Calculated properties

Within r2SCAN, Sr3TeO4Br2 [Amm2] is found to have a b-axis hole effective mass of 2.4 m_0, a hole mass along the a-axis of 2.5 m_0 and a hole eff. mass (c direction) of 14 m_0. Within r²SCAN+rVV10, a (010)-oriented GaSr2AsSe5 surface [Cmc2_1] (top layer half a plane of Se, then Se, from the bulk band edges) is found to have a surface electron affinity (EA) of 4.47 eV. The point defect Si_Zn in kesterite ZnAg2SiSe4 was studied in r²SCAN with HSE06 band edges, where its zero-phonon line (ZPL) for electron capture at q = +1 equals 1.14 eV and its structural relaxation energy after a defect of charge +1 captures an electron equals 1.06 eV. Within r²SCAN + spin-orbit coupling, LuLi3S3 [R-3] is found to have a VB split-off energy of 0.10 eV, a SOC-induced valence-band spin splitting of 0.00 meV, a linear-in-k valence-band spin-splitting parameter of 0.00 eV Å, a CB spin splitting of 0.00 meV and a k-linear conduction-band spin-splitting coefficient of 0.00 eV Å. Al3Ca [Pmmn] was studied in r2SCAN, where its principal component of the electric field gradient at the calcium site equals -0.64 ×10²¹ V/m², its Ca quadrupolar asymmetry parameter ηQ equals 0.95, its Ca quadrupolar coupling constant CQ (absolute value) equals 0.631 MHz and its highest NQR transition frequency for Ca equals 0.122 MHz. Within HSE06 + spin-orbit coupling, n-type carriers in pyrargyrite (silver thioantimonite) [R3c] is found to have a thermoelectric power at 900 K and a carrier density of 1e+18 cm⁻³ of -653 μV K⁻¹, a thermoelectric power at 900 K and a carrier density of 1e+19 cm⁻³ of -456 μV K⁻¹, a thermoelectric power at 900 K and a carrier density of 1e+20 cm⁻³ of -264 μV K⁻¹ and a thermoelectric power at 900 K and a carrier density of 1e+21 cm⁻³ of -104 μV K⁻¹. In2CaGe2 [P-3m1] was studied in r2SCAN, where its mean Ca Bader volume equals 15.0 Å^3, its mean In Bader volume equals 24.4 Å^3 and its mean Ge Bader volume equals 30.7 Å^3. Ge2Te3 [P-1] was studied in r2SCAN, where its bulk modulus B equals 9 GPa. Within HISS, a (010)-oriented Al2Sr3Ge2 surface [Immm] (9.6-Å-thick slab) (remark: doubtful: it includes the strain energy of another functional's geometry) is found to have a γ_surf of 0.84 J/m². Within r2SCAN, LaPt2Ni [C2/m] is found to have an average DOS within approximately ±0.4 eV of the Fermi level of 0.657 states/eV per atom, a spin polarization around the Fermi energy of -18.50 % and a maximum atom-resolved spin moment of 0.527 Bohr magnetons. Within LDA, AgRu5W4 [C2/m] is found to have an average DOS within approximately ±0.2 eV of the Fermi level of 0.633 states/eV per atom. Within r2SCAN, Sr3Ga8Al3 [Immm] is found to have an ε″ (interband, 0.5 eV) of 82, an ε″ (interband, 0.75 eV) of 48, an ε″ (interband, 1 eV) of 37, an ε″ (interband, 1.25 eV) of 32, an ε″ (interband, 1.5 eV) of 30 and an ε″ (interband, 2 eV) of 31.